Calculated properties

1. ScZr2S4 (P2/m): r²SCAN, from the optical spectrum Drude plasma frequency 4.70 eV
2. LiInSe2 (Pna2_1): r2SCAN meta-GGA E_f -1.05 eV/atom
3. full-Heusler LiIrGa2, at 6 GPa: DFT (PBEsol) compression modulus 169 GPa
4. TlAgSr2O4 (Cmmm): r2SCAN meta-GGA magnetization M 0.00 μB/atom